At the DFT-r2SCAN level, SrAg4In8 (I4/mmm) shows a TCR at 300 K of 0.34 % per K, an electrical resistivity at 77 K of 5.4 micro-ohm cm, a 300 K resistivity of a 8 nm line along the most conductive of the three axes of 39 micro-ohm cm, a current-weighted MFP at 300 K of 7.5 nm, a transport relaxation time τ_tr (Drude model, 300 K) of 7.4 fs and a κ_el at 300 K from the Wiedemann–Franz relation of 31 W/m·K.
According to DFT-r2SCAN, SrRh6As4 (P-6m2) has a TCR at 300 K of 0.36 % per K, an electrical resistivity at 77 K of 9.1 micro-ohm cm, a 300 K resistivity of a 8 nm line along the most conductive of the three axes of 75 micro-ohm cm, a current-weighted MFP at 300 K of 3.8 nm, a transport relaxation time τ_tr (Drude model, 300 K) of 9.3 fs and a κ_el at 300 K from the Wiedemann–Franz relation of 13 W/m·K.
At the DFT-r2SCAN level, tetragonal HoNi₂Si₂ (I4/mmm) shows a TCR at 300 K of 0.38 % per K, an electrical resistivity at 77 K of 2.4 micro-ohm cm, a 300 K resistivity of a 8 nm line along the most conductive of the three axes of 19 micro-ohm cm, a current-weighted MFP at 300 K of 7.0 nm, a transport relaxation time τ_tr (Drude model, 300 K) of 11 fs and a κ_el at 300 K from the Wiedemann–Franz relation of 44 W/m·K.
At the DFT-r2SCAN level, tetragonal Al₄Ge₂RuY₂ (I4/mmm) shows a TCR at 300 K of 0.38 % per K, an electrical resistivity at 77 K of 4.6 micro-ohm cm, a 300 K resistivity of a 8 nm line along the most conductive of the three axes of 49 micro-ohm cm, a current-weighted MFP at 300 K of 6.6 nm, a transport relaxation time τ_tr (Drude model, 300 K) of 12 fs and a κ_el at 300 K from the Wiedemann–Franz relation of 20 W/m·K.
According to PBEsol + SOC, hexagonal LaPtSn (P-62m) has a TCR at 300 K of 0.34 % per K, an electrical resistivity at 77 K of 11 micro-ohm cm, a 300 K resistivity of a 8 nm line along the most conductive of the three axes of 43 micro-ohm cm, a current-weighted MFP at 300 K of 10 nm, a transport relaxation time τ_tr (Drude model, 300 K) of 22 fs and a κ_el at 300 K from the Wiedemann–Franz relation of 14 W/m·K.
According to PBEsol + SOC, tetragonal Ru₃Ta (I4/mmm) has a TCR at 300 K of 0.36 % per K, an electrical resistivity at 77 K of 3.2 micro-ohm cm, a 300 K resistivity of a 8 nm line along the most conductive of the three axes of 26 micro-ohm cm, a current-weighted MFP at 300 K of 3.9 nm, a transport relaxation time τ_tr (Drude model, 300 K) of 6.6 fs and a κ_el at 300 K from the Wiedemann–Franz relation of 35 W/m·K.
At the DFT-r2SCAN level, hexagonal AsGeLa₂Ni₂ (P-6m2) shows a TCR at 300 K of 0.36 % per K, an electrical resistivity at 77 K of 8.0 micro-ohm cm, a 300 K resistivity of a 8 nm line along the most conductive of the three axes of 46 micro-ohm cm, a current-weighted MFP at 300 K of 5.8 nm, a transport relaxation time τ_tr (Drude model, 300 K) of 13 fs and a κ_el at 300 K from the Wiedemann–Franz relation of 16 W/m·K.
According to DFT-r2SCAN, rhombohedral CN₃Sc₈ (R-3m) has a TCR at 300 K of 0.45 % per K, an electrical resistivity at 77 K of 1.6 micro-ohm cm, a 300 K resistivity of a 8 nm line along the most conductive of the three axes of 31 micro-ohm cm, a current-weighted MFP at 300 K of 6.2 nm, a transport relaxation time τ_tr (Drude model, 300 K) of 17 fs and a κ_el at 300 K from the Wiedemann–Franz relation of 28 W/m·K.